| formula | space group | system | method | Em (3D) [eV] |
|---|---|---|---|---|
| orthorhombic Ti3B4 | Immm, orthorhombic | B vacancy (v(B)) diffusion, path: the easiest that leads in all three directions | r²SCAN on a learned potential's paths | 6.25 |
| tetragonal Mg5TeSe4 | I-4m2, tetragonal | interstitial Mg (Mg(i)) diffusion, ion charge: 2, path: the easiest that leads in all three directions | r²SCAN+rVV10 on a learned potential's paths | 1.11 |
| orthorhombic Ga3Sr2Si | Fmmm, orthorhombic | Sr vacancy (v(Sr)) diffusion, path: the easiest that leads in all three directions | r²SCAN on a learned potential's paths | 4.05 |